Task: estimate the DFT-r2SCAN result for tetragonal ZrHf$_{24}$Si$_{7}$O$_{64}$ (P$\bar{4}$2m).
Answer: total spin moment 0.00 μB per formula unit

Task: estimate the r2SCAN+rVV10 result for Ca2FeRuB2 (P-4m2).
Answer: net magnetic moment 1.99 μB/formula unit

Q: What does DFT-r2SCAN give for triclinic ZrMg$_{4}$N$_{4}$ (P$\bar{1}$)?
A: The total magnetic moment is 0.00 μB/formula unit.

Q: What does revTPSS give for orthorhombic PtCo$_{2}$IrSi$_{4}$ (Pmmm) (remark: another spin order may be lower)?
A: The total magnetic moment is 1.36 μB per formula unit.

Q: What does WC give for NbMn4Pb (F-43m) (remark: another spin order may be lower)?
A: The total magnetic moment is 8.87 μB/formula unit.

Task: estimate the DFT-PBE result for hexagonal V$_{3}$ScAs$_{5}$ (P$\bar{6}$2m) (remark: another spin order may be lower).
Answer: total magnetic moment 2.70 μB/formula unit

Task: estimate the r2SCAN+rVV10 result for rhombohedral Ca$_{4}$Te$_{3}$S (R3m).
Answer: net magnetic moment 0.00 μB/formula unit

Q: What does optB86b-vdW give for rhombohedral InBO$_{3}$ (R32)?
A: The magnetic moment is 0.00 μB/formula unit.

Task: estimate the DFT-PBEsol result for rhombohedral VHfMo$_{2}$N$_{4}$ (R3m).
Answer: magnetic moment 0.49 μB/formula unit

Q: What does DFT-r2SCAN give for Ta3Mo2Fe (P4/mmm)?
A: The total spin moment is 0.00 μB/formula unit.

Task: estimate the DFT-r2SCAN result for thortveitite-type Cd2As2O7 (C2/m).
Answer: net magnetic moment 0.00 μB/formula unit

Task: estimate the r2SCAN+rVV10 result for orthorhombic BaRb$_{4}$S$_{3}$ (Imm2).
Answer: magnetic moment 0.00 μB/formula unit

Task: estimate the DFT-PBEsol result for hexagonal Rh$_{2}$Tc (P$\bar{6}$m2).
Answer: magnetic moment per formula unit 0.00 μB

Q: What does r2SCAN+rVV10 give for triclinic BiN$_{9}$ (P$\bar{1}$)?
A: The total spin moment is 0.00 μB per formula unit.

Q: What does DFT-PBEsol give for tetragonal Pt$_{6}$FeMn (I4/mmm)?
A: The total magnetic moment is 0.00 μB per formula unit.

Q: What does r2SCAN+rVV10 give for trigonal TiAgNaF$_{6}$ (P312)?
A: The total magnetic moment per formula unit is 0.00 μB.

Q: What does DFT-r2SCAN give for tetragonal Fe$_{4}$YN$_{4}$ (I4/m)?
A: The total magnetic moment is 0.00 μB per formula unit.

Q: What does DFT-PBEsol give for hexagonal CrTiAs (P$\bar{6}$2m)?
A: The magnetic moment is 0.00 μB per formula unit.

Q: What does DFT-r2SCAN give for tetragonal Mn$_{2}$MgCa$_{2}$As$_{2}$O$_{2}$ (I4/mmm)?
A: The magnetic moment is 0.00 μB per formula unit.

Task: estimate the DFT-r2SCAN result for tetragonal Be$_{5}$MgP$_{4}$ (P$\bar{4}$m2).
Answer: total spin moment per formula unit 0.00 μB

Task: estimate the DFT-r2SCAN result for cubic AgSc$_{3}$N (Pm$\bar{3}$m).
Answer: total spin moment per formula unit 1.17 μB

Q: What does MS2 give for Ba3FeSn2O9 (P-3m1)?
A: The total magnetic moment per formula unit is 4.00 μB.

Task: estimate the DFT-r2SCAN result for orthorhombic K$_{2}$P$_{4}$O$_{11}$ (Pba2).
Answer: total spin moment 0.00 μB per formula unit

Q: What does r2SCAN+rVV10 give for monoclinic Rh$_{3}$MnSb$_{4}$ (P2$_{1}$)?
A: The magnetic moment is 0.00 μB/formula unit.

Task: estimate the DFT-PBE result for orthorhombic VTi$_{2}$ZrHfN$_{5}$ (Imm2) (remark: another spin order may be lower).
Answer: magnetic moment per formula unit 1.09 μB

Task: estimate the DFT-HSE06 result for orthorhombic GaLuCaO$_{4}$ (Pnma).
Answer: net magnetic moment 0.00 μB/formula unit

Task: estimate the AM05 result for triclinic Nb$_{2}$Cu$_{3}$O$_{8}$ (P$\bar{1}$) (remark: not the ground state).
Answer: net moment per formula unit 1.65 μB

Q: What does DFT (LDA) give for hexagonal CoNb (P$\bar{6}$m2)?
A: The magnetic moment per formula unit is 0.37 μB.

Task: estimate the r2SCAN+rVV10 result for orthorhombic AlBa$_{2}$KTe$_{4}$ (Pnma).
Answer: net magnetic moment per f.u. 0.00 μB

Q: What does DFT-HSE06 give for rhombohedral Cu$_{4}$Fe$_{3}$ (R3) (remark: another spin order may be lower)?
A: The net magnetic moment is 9.24 μB per formula unit.

Task: estimate the DFT-r2SCAN result for monoclinic SnBaGeO$_{5}$ (C2/c).
Answer: total magnetic moment 0.00 μB per formula unit

Q: What does r2SCAN+U give for Bi2 Fe1 O6 Ti1 (C2/c)?
A: The net magnetic moment per f.u. is 0.00 μB.